Simulation summary

When AlSi2B4O5N4(OH) (P-1) is calculated with DFT-r2SCAN, the calculated smallest direct gap is 4.94 eV. We ran DFT-r2SCAN on Sr2LaGaO5 (Fmmm) and found that its calculated smallest direct gap is 4.06 eV. We ran DFT-HSE06 on BaLaCuTe2S (Cmcm) and found that its calculated smallest direct gap is 1.85 eV, its calculated Eg^SOC is 1.16 eV and its calculated minimum direct band gap with spin-orbit coupling is 1.72 eV. When YWO4Cl (C2/m) is calculated with DFT-HSE06, the calculated smallest direct gap is 4.91 eV, the calculated Eg^SOC is 4.52 eV and the calculated minimum direct band gap with spin-orbit coupling is 4.88 eV. We ran r²SCAN+rVV10 on Li2AgI3 (Cc) and found that its calculated smallest direct gap is 3.46 eV and its calculated Eg^SOC is 3.25 eV. We ran DFT-HSE06 on Mg3(AsO4)2 (Cmce) and found that its calculated smallest direct gap is 5.24 eV and its calculated Eg^SOC is 5.08 eV. When rocksalt CaTe is calculated with DFT-HSE06, the calculated smallest direct gap is 3.51 eV. When Rb3Dy2BiTe6 (C2/m) is calculated with DFT-HSE06 (remark: 4f levels left out), the calculated smallest direct gap is 2.95 eV. When Ca3O2(SO4) (Cmc21) is calculated with DFT-r2SCAN, the calculated smallest direct gap is 3.43 eV. We ran r²SCAN+U on BaSmFe2O5 (P4/mmm) (remark: 4f levels left out) and found that its calculated smallest direct gap is 1.02 eV. We ran r²SCANh on ZnMoN2 (P63mc) and found that its calculated smallest direct gap is 2.04 eV, its calculated Eg^SOC is 0.54 eV, its mass per unit volume is 7.55 g/cm³ and its E_hull (compound itself excluded from the hull) is 6 meV atom⁻¹. When Li2CrVO4 (C2/m) is calculated with DFT-HSE06, the calculated smallest direct gap is 3.09 eV. We ran DFT-HSE06 on AgBO2 (Cc) and found that its calculated smallest direct gap is 2.83 eV and its calculated Eg^SOC is 2.76 eV. We ran DFT-HSE06 on CePO4 (P6222) and found that its calculated smallest direct gap is 4.74 eV. When CdZnSiSe4 (I-4) is calculated with HSEsol, the calculated smallest direct gap is 2.68 eV, the mass per unit volume is 5.14 g/cm³ and the E_hull (compound itself excluded from the hull) is 12 meV atom⁻¹. When Pd3Sb2S6 (R-3m) (spin-paired calculation) is calculated with vdW-DF3-opt2, the calculated smallest direct gap is 0.72 eV. We ran DFT-HSE06 on Fr2MnI5 (I4mm) and found that its calculated smallest direct gap is 0.76 eV. We ran DFT-HSE06 on BiSb3O9 (P21/m) and found that its calculated smallest direct gap is 3.84 eV. When Th3AmO8 (R-3m) is calculated with DFT-HSE06, the calculated smallest direct gap is 2.44 eV. When Tl2PaI2Cl4 (C2/m) is calculated with DFT-HSE06, the calculated smallest direct gap is 3.10 eV. When K2SO4 (Pnma) is calculated with vdW-DF2, the calculated smallest direct gap is 5.06 eV. When PbMgSnBr6 (P42nm) is calculated with r²SCAN+rVV10, the calculated smallest direct gap is 2.96 eV and the calculated Eg^SOC is 2.41 eV. When RbSrSb (P4/nmm) is calculated with DFT-HSE06, the calculated smallest direct gap is 1.92 eV. We ran r²SCAN+U on Zn2FeSbO6 (R3) and found that its calculated smallest direct gap is 2.67 eV and its calculated Eg^SOC is 2.52 eV. We ran DFT-HSE06 on Ra2NiWO6 (Fm-3m) and found that its calculated smallest direct gap is 4.61 eV and its calculated Eg^SOC is 4.32 eV. We ran DFT-HSE06 on Ag2V3PoS6 (P-62m) and found that its calculated smallest direct gap is 0.77 eV and its calculated Eg^SOC is 0.74 eV. When B2S3 (P21/c) is calculated with DFT-HSE06, the calculated smallest direct gap is 3.28 eV and the calculated Eg^SOC is 2.87 eV. Experimentally, B2S3 (phase not stated) has a band gap of 3.7 eV. We ran DFT-HSE06 on Cs2Pb2O3 (I213) and found that its calculated smallest direct gap is 2.46 eV, its calculated Eg^SOC is 1.83 eV and its calculated minimum direct band gap with spin-orbit coupling is 1.83 eV. When Y3AlO6 (R-3) is calculated with DFT-HSE06, the calculated smallest direct gap is 6.39 eV. When Cs2RbSr2Br7 (I4/mmm) is calculated with DFT-HSE06, the calculated smallest direct gap is 5.46 eV and the calculated Eg^SOC is 5.20 eV. When K4H3Cl (Cmmm) is calculated with DFT-HSE06, the calculated smallest direct gap is 4.75 eV and the calculated Eg^SOC is 4.75 eV. When BaVMo2O8 (P-3m1) is calculated with DFT-HSE06, the calculated smallest direct gap is 1.80 eV.